First-principles data

We ran DFT-r2SCAN on KCuTi2S4 in R-3m, #166 and found that its cell volume V (hexagonal axes) is 432.5 Å³ and its number of atoms in the cell is 24. We ran r2SCAN+rVV10 on CuCdBeGaTe4 in I-4 and found that its cell volume V is 437.1 Å³ and its number of formula units Z is 2. We ran r2SCAN+U on Ba3Ni2Cr(P2O7)3 in P-1 and found that its cell volume V is 863.9 Å³, its number of formula units Z is 2 and its volume per atom is 13.09 Å³. When CdAl2SnO6 in P-3m1, #164 is calculated with rVV10, the cell volume V is 120.2 Å³, the number of formula units Z is 1 and the volume per atom is 12.02 Å³. We ran DFT-r2SCAN on Cu3VTe2Se2 in Cmm2, #35 and found that its cell volume V (Z = 2) is 379.5 Å³. When Ni2Pd6Te in I4/mmm, #139 is calculated with DFT-PBEsol, the cell volume V is 531.4 Å³ and the number of atoms in the cell is 36. When TiTaRe4 in F-43m, #216 is calculated with DFT-r2SCAN, the cell volume V is 388.2 Å³ and the number of atoms in the cell is 24. When YRh2AlGa in Fmm2 is calculated with HISS, the cell volume V (20 atoms) is 350.8 Å³. When Ba2VO3H in Immm, #71 is calculated with DFT-HSE06, the cell volume V is 207.9 Å³ and the number of formula units Z is 2. When Ca3SiO in Imma is calculated with BEEF-vdW, the cell volume V is 425.8 Å³ and the number of formula units Z is 4. We ran DFT-r2SCAN on ordered BaMg0.5Cd0.5ZnSe3 in C2/m, #12 and found that its cell volume V is 623.7 Å³, its number of atoms in the cell is 24 and its volume per atom is 25.99 Å³. When Nb2Cu4AlGa in P4/mmm, #123 is calculated with BEEF-vdW, the cell volume V is 115.2 Å³ and the number of formula units Z is 1.